compound; space group; system; method; result
Bi₂ErO₄Cl; P4/mmm, tetragonal; p-type conduction; HSE; "Seebeck coefficient at 900 K (doping 1e+18 per cm³) 731 μV/K; Seebeck coefficient at 900 K (doping 1e+19 per cm³) 533 μV/K; Seebeck coefficient at 900 K (doping 1e+20 per cm³) 338 μV/K; Seebeck coefficient at 900 K (doping 1e+21 per cm³) 163 μV/K"
Nb₂TaC₂; R3̄m, rhombohedral; -; r²SCAN; "shear modulus 148 GPa; Young's modulus 373 GPa; Poisson ratio 0.26; density 10.1 g/cm³; hydrostatic bulk modulus 264 GPa; universal anisotropy index 0.45"